Simulation summary

According to DFT (r2SCAN), MgMnVS4 in Imm2, orthorhombic has a magnitude of the V quadrupole coupling constant of 2.58 MHz and a highest NQR transition frequency for V of 0.544 MHz. According to DFT (r2SCAN), Sc9GaAl2 in P4/mmm, tetragonal has a magnitude of the Al quadrupole coupling constant of 0.169 MHz and a highest NQR transition frequency for Al of 0.051 MHz. At the r2SCAN+rVV10 level, Cs8Bi2S in Immm, orthorhombic shows a magnitude of the S quadrupole coupling constant of 5.53 MHz and a highest NQR transition frequency for S of 2.79 MHz. At the DFT (r2SCAN) level, NiPdZn4 in C2/m, monoclinic shows a magnitude of the Pd quadrupole coupling constant of 64.7 MHz and a highest NQR transition frequency for Pd of 17.8 MHz. At the DFT (r2SCAN) level, sodalite-type Li4Be3(PO4)3Cl shows a magnitude of the O quadrupole coupling constant of 5.73 MHz, a highest NQR transition frequency for O of 1.68 MHz and an electric field gradient Vzz at Cl of 0.00 ×10²¹ V/m². According to r2SCAN+U, CaMnO3 in Imma, orthorhombic has a magnitude of the Mn quadrupole coupling constant of 2.51 MHz and a highest NQR transition frequency for Mn of 0.714 MHz. At the DFT (r2SCAN) level, HfNi2Pd in P4/mmm, tetragonal shows a magnitude of the Ni quadrupole coupling constant of 15.0 MHz, a highest NQR transition frequency for Ni of 7.98 MHz, an electric field gradient Vzz at Pd of -7.46 ×10²¹ V/m², an EFG asymmetry (Pd) of 0.00, a magnitude of the Pd quadrupole coupling constant of 119 MHz and a highest NQR transition frequency for Pd of 35.7 MHz. According to r2SCAN+rVV10, ThSe2Cl2 in C2/m, monoclinic has a magnitude of the Cl quadrupole coupling constant of 8.02 MHz and a highest NQR transition frequency for Cl of 4.62 MHz. At the r2SCAN+rVV10 level, GeSbS in C2/m, monoclinic shows a magnitude of the Sb quadrupole coupling constant of 251 MHz, a highest NQR transition frequency for Sb of 73.6 MHz, an electric field gradient Vzz at S of -15.2 ×10²¹ V/m², an EFG asymmetry (S) of 0.22, a magnitude of the S quadrupole coupling constant of 25.6 MHz and a highest NQR transition frequency for S of 12.9 MHz. At the DFT (r2SCAN) level, HfNi4Al3 in P4/mmm shows a magnitude of the Ni quadrupole coupling constant of 3.50 MHz and a highest NQR transition frequency for Ni of 1.75 MHz. At the DFT (r2SCAN) level, BaCu2GaSn in P4/nmm, tetragonal shows a magnitude of the Ga quadrupole coupling constant of 9.63 MHz, a highest NQR transition frequency for Ga of 4.82 MHz, an electric field gradient Vzz at Sn of -19.3 ×10²¹ V/m² and an EFG asymmetry (Sn) of 0.00. At the DFT (r2SCAN) level, Bi2MgO4 in P42/mbc shows a magnitude of the Mg quadrupole coupling constant of 2.35 MHz and a highest NQR transition frequency for Mg of 0.683 MHz. According to DFT (r2SCAN), EuLu2F8 in C2/m, monoclinic has a magnitude of the Lu quadrupole coupling constant of 879 MHz and a highest NQR transition frequency for Lu of 188 MHz. At the DFT (r2SCAN) level, ordered V3In0.5Ga0.5 in Pm-3, cubic shows a magnitude of the In quadrupole coupling constant of 23.2 MHz, a highest NQR transition frequency for In of 3.87 MHz, an electric field gradient Vzz at Ga of 1.09 ×10²¹ V/m², an EFG asymmetry (Ga) of 0.00, a magnitude of the Ga quadrupole coupling constant of 4.49 MHz and a highest NQR transition frequency for Ga of 2.24 MHz. At the DFT (r2SCAN) level, Ti4CuAuN2 in P-6m2, hexagonal shows a magnitude of the N quadrupole coupling constant of 0.102 MHz and a highest NQR transition frequency for N of 0.077 MHz. According to DFT (r2SCAN), HfZr2NiPd3As4 in Pm, monoclinic has a magnitude of the Ni quadrupole coupling constant of 15.1 MHz and a highest NQR transition frequency for Ni of 7.70 MHz.